Simulation summary

## OsSb₂ (space group Pnnm)
GGA-PBEsol results
cell volume (6 atoms): 127.7 Å³

## LaBiAl₂O₆ (space group R3)
MACE-MPA-0 (machine-learned potential) results
unit-cell volume (hexagonal axes): 340.7 Å³
number of atoms in the cell: 30

## rock salt CuO
SevenNet-l3i5 (machine-learned potential) results
unit cell volume: 76.06 Å³
number of formula units Z: 4

## CdZn₃STe₃ (space group Amm2)
HSE06 results
volume of the unit cell: 448.2 Å³
number of formula units Z: 2
volume per atom: 28.01 Å³

## BeO (space group P4₂/mnm)
r2SCAN0 results
unit-cell volume: 55.92 Å³
number of atoms in the cell: 8

## In₂SnS (space group I4̄2d)
GGA-PBEsol results
unit-cell volume (16 atoms): 488.4 Å³

## InAlAsSb (space group R3m)
GGA-PBE results
unit cell volume (hexagonal axes): 354.5 Å³
number of formula units Z: 3

## SrTiO₃ (space group R3m)
PBE+U results
conventional cell volume (hexagonal axes): 185.9 Å³
number of atoms in the cell: 15
volume per atom: 12.40 Å³

## ZrMo3N4 (space group Pm-3m)
r²SCAN results
cell volume V: 86.00 Å³
number of formula units Z: 1
volume per atom: 10.75 Å³

## Ca₂ZnY (space group P4mm)
TPSS results
conventional cell volume: 123.8 Å³
number of formula units Z: 1

## AgAlSnS₄ (space group Imma)
r²SCAN results
unit cell volume: 577.1 Å³
number of atoms in the cell: 28

## GeSi (space group P-3m1)
r²SCAN results
cell volume V: 85.48 Å³
number of atoms in the cell: 4

## Sb₂Te₃ (space group R3̄m)
PBEsol+D3(BJ) results
cell volume (hexagonal axes): 446.8 Å³
number of formula units Z: 3

## Ti₂VMoSi₈ (space group C222)
r2SCAN+rVV10 results
unit-cell volume (24 atoms): 320.8 Å³
volume per atom: 13.37 Å³

## TaNb₂Mn₃Co₃Ga₃ (space group Imm2)
HSE06 results
unit cell volume: 305.9 Å³
number of atoms in the cell: 24

## Ti (space group Im-3m)
GFN1-xTB (tight binding) results
conventional cell volume (2 atoms): 35.49 Å³